Computed values

Task: estimate the r2SCAN+U result for SrGa3Cr9O19 [P63/mmc].
Answer: unit cell volume (Z = 2) 661.8 Å³

Task: estimate the r2SCAN+rVV10 result for CsH4Sc [P4/mmm].
Answer: volume of the unit cell 103.5 Å³ and number of formula units Z 1

Task: estimate the HSE06 result for Co2La2O3S2 [I4/mmm] (remark: not the ground state).
Answer: volume of the unit cell (18 atoms) 289.2 Å³ and volume per atom 16.07 Å³

Task: estimate the PBEsol result for MgZn5CdO7 [Cm].
Answer: volume of the conventional unit cell 344.4 Å³ and number of atoms in the cell 28

Task: estimate the SevenNet-l3i5 (machine-learned potential) result for AsCu2Mn2Sb [P4mm] (remark: not the ground state).
Answer: unit-cell volume (6 atoms) 93.50 Å³ and volume per atom 15.58 Å³

Q: What does r2SCAN give for bismuth antimonate [I41/a]?
A: The unit cell volume (Z = 4) is 327.0 Å³.

Q: What does SevenNet-l3i5+D3(BJ) (machine-learned potential) give for S6SnZr2 [C2/m]?
A: The unit cell volume is 398.3 Å³, the number of atoms in the cell is 18 and the volume per atom is 22.13 Å³.

Task: estimate the r2SCAN+U result for F6LiRb2Ti [Fm-3m].
Answer: unit-cell volume (40 atoms) 562.0 Å³

Task: estimate the PBEsol result for CuLiSe [P63/mmc].
Answer: conventional cell volume (6 atoms) 97.52 Å³ and volume per atom 16.25 Å³

Task: estimate the LDA result for W2TaN3 [P-6m2].
Answer: volume of the conventional unit cell 60.51 Å³ and number of formula units Z 1

Q: What does PET-OMat-S (machine-learned potential) give for P2Y [Pnma]?
A: The cell volume (Z = 4) is 227.4 Å³.

Task: estimate the PBE0-1/3 result for Cd2OSe [Pnma].
Answer: unit cell volume (Z = 4) 323.9 Å³ and volume per atom 20.24 Å³